Within r2SCAN+U, NaNiZr2F11 (space group No. 12) (remark: has imaginary modes) is found to have a maximum imaginary frequency in the phonon spectrum (given as negative) of -71 cm^-1, a frequency of the highest phonon mode of 675 cm^-1 and a highest zone-centre LO frequency of 675 cm^-1.
La2MnSbO7 (space group Imma) was studied in r2SCAN+U (remark: has imaginary modes), where its maximum imaginary frequency in the phonon spectrum (given as negative) equals -159 cm^-1.
Within r2SCAN, CaBi2O5 (space group Cmcm) (remark: has imaginary modes) is found to have a maximum imaginary frequency in the phonon spectrum (given as negative) of -515 cm^-1.
KNbO3 (space group No. 99) was studied in r2SCAN (remark: has imaginary modes), where its maximum imaginary frequency in the phonon spectrum (given as negative) equals -123 cm^-1, its frequency of the highest phonon mode equals 901 cm^-1 and its highest zone-centre LO frequency equals 839 cm^-1.
Within r2SCAN+rVV10, Sr2LaAgSe4 (space group P2/m) (remark: has imaginary modes) is found to have a maximum imaginary frequency in the phonon spectrum (given as negative) of -21 cm^-1, a frequency of the highest phonon mode of 211 cm^-1 and a highest zone-centre LO frequency of 211 cm^-1.
Within r2SCAN, Ca2Bi2O5 (space group P21/c) (remark: has imaginary modes) is found to have a maximum imaginary frequency in the phonon spectrum (given as negative) of -60 cm^-1, a frequency of the highest phonon mode of 649 cm^-1 and a highest zone-centre LO frequency of 649 cm^-1.
AuZrF6 (space group P-1) was studied in r2SCAN+rVV10 (remark: has imaginary modes), where its maximum imaginary frequency in the phonon spectrum (given as negative) equals -26 cm^-1, its frequency of the highest phonon mode equals 653 cm^-1 and its highest zone-centre LO frequency equals 653 cm^-1.